Calculated properties

trigonal Zn₆SeTe₅ [P3m1, #156] / Stillinger-Weber (force field) / unit cell volume 328.6 Å³ / number of atoms in the cell 12
Ga5P4As [I-4m2] / LAK / unit cell volume 431.4 Å³ / number of atoms in the cell 20 / volume per atom 21.57 Å³
orthorhombic Cs₂Hg₃S₄ [Ibam, #72] / r²SCAN+rVV10 / unit cell volume (36 atoms) 1045 Å³
GaBi [P4/nmm] / DFT (PBE) / unit cell volume (4 atoms) 110.2 Å³
monoclinic CuAgGe₄P₆ [Cm, #8] / DFT (r2SCAN) / unit cell volume (24 atoms) 480.4 Å³
stannite Cu2HgSnSe4 [I-42m] / DFT (LDA) / unit cell volume (16 atoms) 374.8 Å³ / volume per atom 23.42 Å³
cubic SrCd₃O₄ [Pm3̄m, #221] / optB86b-vdW / unit cell volume (8 atoms) 113.9 Å³ / volume per atom 14.23 Å³
kesterite-type Cu₂ZnGeTe₄ / r²SCAN+SOC / unit cell volume 435.6 Å³ / number of atoms in the cell 16 / volume per atom 27.23 Å³
CH3B3O3 [C2] / DFT (PBE) / unit cell volume (Z = 4) 659.2 Å³
Th2N2Te [P-3m1] / hybrid DFT (HSE06) / unit cell volume (5 atoms) 108.6 Å³
hexagonal Ni₇Pt₂ [P6̄2m, #189] / DFT (PBEsol) / unit cell volume 106.2 Å³ / number of atoms in the cell 9
Ga2NP [P3m1] / DFT (PBEsol) / unit cell volume 62.15 Å³ / number of atoms in the cell 4
hexagonal PtPd [P6₃/mmc, #194] / HISS / unit cell volume 59.48 Å³ / number of atoms in the cell 4
orthorhombic CaSc₂Ni [Pmc2₁, #26] / DFT (r2SCAN) / unit cell volume (64 atoms) 1594 Å³
SrLa2ZrO6 [R-3] / DFT (PBEsol) / unit cell volume (hexagonal axes) 474.4 Å³ / number of formula units Z 3
hexagonal SrPt₃Ga₂ [P6/mmm, #191] / MS1 / unit cell volume (6 atoms) 108.6 Å³